formula	space group	theory	result
triclinic OsMo2Te4	P-1	GGA-PBEsol	conventional cell volume (14 atoms) 345.3 Å³; volume per atom 24.66 Å³
monoclinic AgLa4C	C2/c	r²SCAN	unit cell volume (24 atoms) 690.7 Å³; volume per atom 28.78 Å³
hexagonal FeYb2P2	P6_3/mmc	r²SCAN	unit cell volume 193.9 Å³; number of atoms in the cell 10
orthorhombic SnIn2CdSb4	P222_1	r2SCAN+rVV10	cell volume 552.6 Å³; number of atoms in the cell 16
orthorhombic NiCe	Cmcm	r²SCAN	unit cell volume (Z = 4) 164.0 Å³
LiBaLaIrO6	F-43m	r²SCAN	volume of the conventional unit cell 497.6 Å³; number of formula units Z 4
monoclinic CuLi2O2	C2/c	LDA	unit cell volume (20 atoms) 193.1 Å³
BiSbTe2S	R3m	r2SCAN+rVV10	volume of the unit cell (hexagonal axes) 464.1 Å³; number of atoms in the cell 15
Zr2VAl	P4/mmm	r²SCAN	unit cell volume (Z = 1) 76.96 Å³
orthorhombic PdSe2	Pbca	rev-vdW-DF2	volume of the unit cell (Z = 4) 246.8 Å³
cubic RbCsBrCl	F-43m	r2SCAN+rVV10	volume of the unit cell 549.0 Å³; number of formula units Z 4
monoclinic ZrSi2O6	C2/c	HSE	unit cell volume (Z = 8) 960.5 Å³; volume per atom 13.34 Å³